Compound; Symmetry; Functional; Result
BiSbTe3; #10; r2SCAN+rVV10; elastic modulus c46 -10.3 GPa
SrCaAg2As2; P-3m1; DFT-r2SCAN; "elastic modulus c11 136 GPa; elastic modulus c12 56.2 GPa; elastic modulus c13 26.3 GPa; elastic modulus c33 71.9 GPa; elastic modulus c44 28.8 GPa; elastic modulus c14 5.8 GPa"
AuBaSbSr; #216; r2SCAN+rVV10; "elastic modulus c11 78.8 GPa; elastic modulus c12 19.8 GPa; elastic modulus c44 16.1 GPa"
Ag3CoF6; #14; r2SCAN+U; "elastic modulus c11 76.0 GPa; elastic modulus c12 72.2 GPa; elastic modulus c13 59.1 GPa; elastic modulus c22 88.6 GPa; elastic modulus c23 66.7 GPa; elastic modulus c33 82.0 GPa"
NbVFe2Sb2; Pm; DFT-r2SCAN; "elastic modulus c44 52.3 GPa; elastic modulus c55 54.2 GPa; elastic modulus c66 105 GPa; elastic modulus c15 0.0 GPa; elastic modulus c25 -1.3 GPa; elastic modulus c35 -1.0 GPa"
La6P5F; C2/m; r2SCAN+rVV10; "elastic modulus c44 54.1 GPa; elastic modulus c55 55.6 GPa; elastic modulus c66 41.6 GPa; elastic modulus c15 -17.4 GPa; elastic modulus c25 16.5 GPa; elastic modulus c35 0.4 GPa"
Ba2GeO4; Pnma; DFT-r2SCAN; "elastic modulus c11 69.0 GPa; elastic modulus c12 53.3 GPa; elastic modulus c13 51.2 GPa; elastic modulus c22 99.1 GPa; elastic modulus c23 54.2 GPa; elastic modulus c33 93.6 GPa"
RhSn2Sr; #63; DFT-r2SCAN; "elastic modulus c11 131 GPa; elastic modulus c12 37.4 GPa; elastic modulus c13 70.5 GPa; elastic modulus c22 73.4 GPa; elastic modulus c23 33.1 GPa; elastic modulus c33 104 GPa"